WNb2Ba4O12 (R3m)
functional: DFT-r2SCAN
powder d_eff: 1.40 pm/V
maximum second-order NLO coefficient d for co-polarized fundamental and SH waves: 3.18 pm/V
Miller coefficient: 0.030 pm/V

LiBa4CuO4(CO3)2 (I-42m)
functional: DFT-r2SCAN
powder d_eff: 2.33 pm/V
maximum second-order NLO coefficient d for co-polarized fundamental and SH waves: 3.18 pm/V
Miller coefficient: 0.125 pm/V

C5H6BiCl4N (Cc)
functional: DFT-r2SCAN
powder d_eff: 0.81 pm/V
maximum second-order NLO coefficient d for co-polarized fundamental and SH waves: 1.47 pm/V
Miller coefficient: 0.075 pm/V

Li2Ga2GeS6 (Fdd2)
functional: DFT-r2SCAN
powder d_eff: 6.12 pm/V
maximum second-order NLO coefficient d for co-polarized fundamental and SH waves: 10.4 pm/V
Miller coefficient: 0.126 pm/V